Calculated properties

EuHf(PO4)2 (C2/m) / r²SCAN / hull distance 11 meV per atom / E_coh 6.21 eV per atom / ρ_calc 5.21 g/cc / heat of formation with spin-orbit effects included -3.042 eV per atom